crystal	symmetry	functional	result
CoP3 skutterudite	-	vdW-DF2	volume of the conventional unit cell 506.9 Å³; number of formula units Z 8; volume per atom 15.84 Å³
Pb2InSe2Br	Imm2	DFT-r2SCAN	unit-cell volume (12 atoms) 377.4 Å³